Crystal; Symmetry; Functional; Band gap by HSE06 with spin-orbit coupling [eV]; Inversion energy by HSE06 (negative if inverted) [eV]
GaGe14Bi; F-43m; HSE06 with spin-orbit coupling; 0.00; -0.44